| Formula | Symmetry | System | Functional | Result |
|---|---|---|---|---|
| CeN | Fm-3m | - | r²SCAN | reflectance trough wavelength 720 nm; reflectance R(λ_dip) 18 % |
| Rb2Al2Si3S10 | Fdd2 | - | r2SCAN+rVV10 | formation energy from the elements -1.14 eV per atom |
| barium indium titanium sulfide Ba2InTiS5 | Cmc2_1 | - | r2SCAN+rVV10 | valence-band separation Ev1 − Ev2 within the VBM spin channel 1.42 eV |
| intermetallic Sr2Ni2Cu | P-3m1 | spin-orbit: if heavy | r2SCAN with the coupling to phonons | Sommerfeld constant from r2SCAN with any spin-orbit coupling correction included 8.41 mJ/(mol K²) |